Simulation summary

When theta-CuAl2 (I4/mcm) is calculated with optB86b-vdW, the c33 is 192 GPa, the c44 is 23.8 GPa and the c66 is 46.6 GPa.
We ran r2SCAN on orthorhombic Ca2NiPdZn (Imm2) and found that its total e–ph coupling constant is 0.24, its Σλ_ν/λ for the three lowest phonon branches (ν = 1–3) is 36 %, its SC transition temperature (Tc) is 0.00 K, its superconducting critical temperature T_c (anisotropic calculation) is 0.00 K, its Sommerfeld constant γ including the electron-phonon factor (1 + λ) is 6.8 mJ/(K² mol of formula units) and its electronic density of states N(E_F) for both spin directions is 0.47 per eV per atom.
We ran r2SCAN+U on orthorhombic Sr2CuF6 (Pba2) and found that its absolute difference between majority- and minority-spin VBM energies is 0.02 eV and its opposite-spin conduction band edge above the CBM is 3.14 eV.
When tetragonal Zr5TaRu4 (P4/mmm) is calculated with r2SCAN, the plasma frequency is 4.32 eV, the Fermi velocity v_F (rms) is 5.42 ×10⁵ m/s, the figure of merit ρ_0λ is 14.9 ×10⁻¹⁶ Ω m², the min. plasma freq. is 3.13 eV, the maximum plasma frequency is 4.81 eV and the resistivity × MFP along the best axis is 11.9 ×10⁻¹⁶ Ω m².
When monoclinic Sc6HfTa2C6N3 (C2/m) is calculated with r2SCAN, the net magnetization is 0.00 Bohr magnetons per atom.
When rhombohedral GaSiTe (R-3m) is calculated with r2SCAN+rVV10, the single-crystal elastic constant C11 is 110 GPa, the single-crystal elastic constant C12 is 28.1 GPa, the single-crystal elastic constant C13 is 10.7 GPa, the single-crystal elastic constant C33 is 41.4 GPa, the single-crystal elastic constant C44 is 14.3 GPa and the single-crystal elastic constant C14 is -1.4 GPa.
We ran r2SCAN on antiperovskite Ni3ZnC (remark: metallic, and in good metals electrons carry most of the heat) and found that its Pugh's ductility index (B/G) is 3.46, its compressional wave velocity is 6.05 km/s, its transverse wave speed c_T is 2.76 km/s, its average sound velocity is 3.12 km/s, its θ_Debye is 425 K and its lower limit of lattice thermal conductivity is 1.4 W/(m K).
When orthorhombic TiNbNi (Fmmm) is calculated with r2SCAN, the NN Ni–Ni separation is 2.45 angstrom, the nearest-neighbour bond length d(Ti–Ni) is 2.53 angstrom and the NN Nb–Nb separation is 2.59 angstrom.
We ran r2SCAN+rVV10 on tetragonal BaSnAs2 (I-42d) and found that its formation energy is -0.74 eV/atom.
When monoclinic NaLiSrBr4 (Cm) (at 4 GPa) is calculated with TASK, the calculated smallest direct gap is 6.370 eV.
When monoclinic ScB3N4 (Pm) is calculated with r2SCAN, the average volume per atom is 8.2 Å³ per atom.
We ran r2SCAN + SOC on triclinic Ra(PF6)2 (P1) and found that its valence-band spin splitting is 1 meV and its conduction-band spin splitting is 0.00 meV.